DFT results

MgHgSeS (space group R3m); HSE06+SOC; intrinsic electron or hole concentration at 600 K: 2.8e+14 cm⁻³; intrinsic electron or hole concentration at 900 K: 2.2e+16 cm⁻³